DFT results

[r2SCAN+rVV10] CsKPtSe₂ [Imm2]: hull distance = 27 meV per atom, cohesive energy (E_coh) = 3.69 eV atom⁻¹, crystal density = 5.92 g cm⁻³, formation energy per atom including spin-orbit coupling = -1.033 eV atom⁻¹
[r²SCAN] Cu₂GdLuO₂S₂ [P4mm]: hull distance = 42 meV per atom, cohesive energy (E_coh) = 5.66 eV atom⁻¹, crystal density = 7.68 g cm⁻³
[r2SCAN+rVV10] Sn3Br5F [C2/m]: hull distance = 122 meV per atom, cohesive energy (E_coh) = 3.06 eV atom⁻¹, crystal density = 4.46 g cm⁻³, formation energy per atom including spin-orbit coupling = -0.973 eV atom⁻¹
[r2SCAN+rVV10] Fr₃S₃Sc [C2/m]: hull distance = 0.0 meV per atom, crystal density = 4.99 g cm⁻³, formation energy per atom including spin-orbit coupling = -1.670 eV atom⁻¹